DFT results

According to r2SCANh, Bi2W2O9 (Pbcn) has a unit-cell volume of 702.5 Å³, a number of formula units Z of 4 and a volume per atom of 13.51 Å³.
According to r2SCAN+U, TiO2 (Im-3m) has a unit-cell volume (36 atoms) of 1034 Å³ and a volume per atom of 28.73 Å³.